First-principles data

r²SCAN run on pyrochlore Ca₂Ta₂O₇ finished: elastic constant (C11) = 290 GPa, elastic constant (C12) = 101 GPa, elastic constant (C44) = 118 GPa
r2SCAN+rVV10 shifted to the HSE06 gap run on Er2 Sc1 Te6 Tl3 (space group #12) (remark: 4f levels left out) finished: calculated onset above band gap = 1.21 eV, onset of direct absorption at 10 per μm = 2.46 eV, direct absorption at 589 nm = 1.2 per μm, efficiency of an ideal solar cell 0.5 μm thick by direct absorption = 8.3 %
r2SCAN+rVV10 run on BaRhBiAs (space group P4/nmm) finished: states at the Fermi level per eV per atom of its element (Ba 5d) = 0.60, states at the Fermi level per eV per atom of its element (Rh 4d) = 0.84, states at the Fermi level per eV per atom of its element (Bi 6s) = 0.018, states at the Fermi level per eV per atom of its element (Bi 6p) = 0.41, states at the Fermi level per eV per atom of its element (As 4s) = 0.010, states at the Fermi level per eV per atom of its element (As 4p) = 0.48
HSE run on SrIrSi (space group P4/nmm), (100) surface, 8.2 Å film finished: density of states within about 0.2 eV of the Fermi level = 0.428 states/eV per atom